First-principles data

With r²SCAN, we obtain for B₈HfIr₆Ta (P-6) a mass per unit volume of 15.38 g/cm^3, a formation energy with respect to competing phases of 80 meV/atom, an E_coh of 7.11 eV/atom and a total DOS at the Fermi energy of 0.26 per eV per atom.

With r²SCAN, we obtain for Ca₃N₈NaZr₄ (R-3m) a mass per unit volume of 4.86 g/cm^3, a formation energy with respect to competing phases of 71 meV/atom, an E_coh of 5.84 eV/atom and a total DOS at the Fermi energy of 0.26 per eV per atom.

With GGA-PBEsol, we obtain for C₃Cr₂Nb₂ (C2/m) a mass per unit volume of 7.21 g/cm^3, a formation energy with respect to competing phases of 12 meV/atom and a total DOS at the Fermi energy of 0.53 per eV per atom.

With r²SCAN, we obtain for As₂BaNi₆ (P4/mmm) a mass per unit volume of 7.46 g/cm^3.

With r2SCAN+rVV10, we obtain for Pd₂S (I4₁/a) a mass per unit volume of 8.74 g/cm^3, a formation energy with respect to competing phases of 57 meV/atom, an E_coh of 4.28 eV/atom and a total DOS at the Fermi energy of 0.47 per eV per atom.

Calculations on Si2O3S (Cmcm) with r2SCAN+rVV10 yield a mass per unit volume of 2.28 g/cm^3 and an E_coh of 5.94 eV/atom.

Calculations on CoO₂₄Sc₃W₄Y₄ (Cc) with r2SCAN+rVV10 yield a mass per unit volume of 6.55 g/cm^3, a formation energy with respect to competing phases of 4 meV/atom and an E_coh of 6.94 eV/atom.

Calculations on a-Si₀.₄₇La₀.₃₆Y₀.₁₇O₁.₇₃₅ with a learned potential yield a ρ_mass of 4.467 g/cm^3, a number density of 69.338 atoms/nm³ and a mean cation co-ordination number of 5.670.